DFT results

We ran DFT (r2SCAN) on CrUS3 (#62) and found that its spin polarization P of the electric current is 100 %.

When Sr2NiO3Cl (#129) is calculated with r²SCAN+U, the spin polarization P of the electric current is 100 %.

We ran r²SCAN+rVV10 on K2Ce2PuS6 (#12) and found that its spin polarization P of the electric current is 100 %.

We ran DFT (r2SCAN) on La4FeRu3As4O4 (P-42m) and found that its spin polarization P of the electric current is 31 %.

We ran DFT (r2SCAN) on Na3(CO3)2 (#58) and found that its spin polarization P of the electric current is -100 %.